{"compound": "SmYbHf2Si8C3N11", "space_group": "P1", "method": "HSE06", "remark": "4f levels left out", "theoretical least direct gap [eV]": 2.16}
{"compound": "MnN2F4", "space_group": "C2/m, no. 12", "method": "HSE06", "theoretical least direct gap [eV]": 3.40}
{"compound": "SiSe", "space_group": "Cmc2_1, no. 36", "method": "HSE06", "theoretical least direct gap [eV]": 0.99}
{"compound": "PaYLiSe4", "space_group": "Imma, no. 74", "method": "HSE06", "theoretical least direct gap [eV]": 1.98}
{"compound": "Y3O4Cl", "space_group": "Cmcm, no. 63", "method": "r2SCAN", "theoretical least direct gap [eV]": 4.85}
{"compound": "CrMgF6", "space_group": "P312, no. 149", "method": "HSE06", "theoretical least direct gap [eV]": 3.21}
{"compound": "BeO", "space_group": "P4_2/mnm, no. 136", "method": "HSE06", "theoretical least direct gap [eV]": 9.18, "theoretical band gap with spin-orbit coupling [eV]": 9.13, "experimental value": "BeO (P63mc): band gap = 10.4 eV; BeO (bromellite, P63mc): band gap = 10.2 eV"}
{"compound": "tugtupite (AlBeNa4Si4O12Cl)", "method": "r2SCAN", "theoretical least direct gap [eV]": 5.45}
{"compound": "PdSrP2O7", "space_group": "Imma, no. 74", "method": "HSE06", "theoretical least direct gap [eV]": 2.54, "theoretical band gap with spin-orbit coupling [eV]": 2.54}
{"compound": "HgCu2SiSe3S", "space_group": "Cm, no. 8", "method": "HSE06", "theoretical least direct gap [eV]": 1.08, "theoretical band gap with spin-orbit coupling [eV]": 1.04, "theoretical least direct gap with spin-orbit coupling [eV]": 1.04}
{"compound": "CuNi2Mn3P6O24", "space_group": "R3, no. 146", "method": "HSE06", "theoretical least direct gap [eV]": 1.72}
{"compound": "BeErRbSe3", "space_group": "Cmcm, no. 63", "method": "r2SCAN+rVV10", "remark": "4f levels left out", "theoretical least direct gap [eV]": 2.58}